CeCsIO₆ [P312] | r2SCAN+rVV10 | calculated density: 4.58 g/cm3 | signed distance to the hull of all other phases (positive above): 149 meV atom⁻¹ | cohesive energy Ec: 4.35 eV per atom
PtRe₂C [P6̄m2] | r2SCAN meta-GGA | calculated density: 19.22 g/cm3 | signed distance to the hull of all other phases (positive above): 239 meV atom⁻¹ | cohesive energy Ec: 7.04 eV per atom | D(EF): 0.66 per eV per atom
Au₂LuNaCl₆ [P1̄] | r2SCAN meta-GGA | calculated density: 4.92 g/cm3 | signed distance to the hull of all other phases (positive above): 78 meV atom⁻¹ | cohesive energy Ec: 3.50 eV per atom
BaCo2O4 [Ima2] | r2SCAN+U | calculated density: 4.97 g/cm3